First-principles data

## LiCo8Ni23 (P4/mmm)
DFT-r2SCAN results
net magnetic moment: 32.46 μB per formula unit

## BaSrGeO4 (P2_12_12_1)
DFT-PBEsol results
magnetic moment: 0.00 μB per formula unit

## VPd4Cu (Pmmm)
DFT-r2SCAN results
total spin moment: 0.00 μB per formula unit

## MgGaF5 (C2221)
DFT-r2SCAN results
total spin moment: 0.00 μB/formula unit

## caesium hexafluorohafnate (Cs2HfF6) (P-3m1)
PBE0 results
magnetic moment per formula unit: 0.00 μB

## Fe4Ni2C (Fd-3m)
DFT-PBE results
remark: another spin order may be lower
net magnetic moment: 10.26 μB per formula unit

## thortveitite-type manganese(II) pyrovanadate
r2SCAN+U+rVV10 results
net moment: 10.00 μB/formula unit

## NaNO3 (Cmcm)
DFT-r2SCAN results
total magnetic moment: 0.00 μB per formula unit

## titanium(II) fluoride (TiF2) (Fm-3m)
DFT (LDA) results
remark: other calculations of this phase find no net moment
total spin moment: 2.00 μB/formula unit

## Mn3SeS2 (Immm)
r2SCAN+rVV10 results
magnetic moment: 0.00 μB per formula unit

## Ca3Ga2Sn3O12 (I4_1/acd)
DFT-r2SCAN results
total magnetic moment: 0.00 μB per formula unit

## tantalum oxide nitride (TaON) (I4_1md)
DFT-r2SCAN results
net moment: 0.00 μB/formula unit

## DyRu2Si2 (I4/mmm)
PBEsol+SOC results
remark: other calculations of this phase find no net moment
magnetic moment: 4.72 μB per formula unit

## Lu2Y5Ni2 (C2/c)
r2SCAN+rVV10 results
remark: the magnetic order is undecided
magnetic moment per formula unit: 1.50 μB

## rutile MoO2 (P42/mnm)
DFT-HSE06 results
total magnetic moment: 2.00 μB per formula unit

## Cu2GaBS4 (I-4)
r2SCAN+rVV10 results
magnetic moment per formula unit: 0.00 μB